NaGaO2 [R-3m]; DFT (PBEsol); cell volume (hexagonal axes, Z = 3) 123.6 Å³; volume per atom 10.30 Å³
SnMgS2 [P4mm]; rev-vdW-DF2; unit-cell volume (Z = 1) 98.53 Å³
LaCu2Si3 [P6/mmm]; HSE06 hybrid DFT; unit cell volume 97.48 Å³; number of atoms in the cell 6
ordered Mg0.5Cd0.5O [R-3m]; DFT (PBEsol); volume of the unit cell (hexagonal axes) 134.3 Å³; number of atoms in the cell 12